DFT results

| Crystal | Symmetry | Functional | Result |
|---|---|---|---|
| hexagonal Mg₂CoGa | P6₃/mmc | r2SCAN | average cobalt spin moment with its induced spin polarisation included 0.97 μB |
| TmMnO3 | Pnma | r²SCAN+U | average manganese spin moment with its induced spin polarisation included 4 μB |
| monoclinic Ba₂Gd(BO₃)₂Cl | P2₁/m | r2SCAN | average gadolinium spin moment with its induced spin polarisation included 7 μB |
| ReO3-type FeF₃ | Pm3̄m | r²SCAN+U | average iron spin moment with its induced spin polarisation included 5 μB |